BaSeS (Cmcm), sheet, 1 layer
functional: rev-vdW-DF2
cleavage energy: 0.41 J/m2

Cs2HfClBr5 (I4mm, No. 107)
functional: PBEsol
shear modulus (Hill average): 6.18 GPa
Young's modulus (Hill average): 15.62 GPa
elastic constant C11: 20.11 GPa
elastic constant C12: 5.06 GPa
elastic constant C13: 7.96 GPa